Simulation summary

1. B2AlP2As [I-4m2, tetragonal]: GGA-PBEsol lowest optical phonon at the zone centre (negative if imaginary) 143.0 cm⁻¹